Computed values

Calculations on rhombohedral As2Te2S [R-3m] with r2SCAN+rVV10 yield an electron effective mass m_n* (density of states) of 0.16 m0, a N_c at 300 K of 1.6e+18 cm⁻³, an energy distance from the lowest conduction band to the next of 0.25 eV, a hole effective mass of 0.37 m0, a hole density-of-states effective mass of 1.7 m0 and a hole effective density of states (Nv) at 300 K of 5.7e+19 cm⁻³.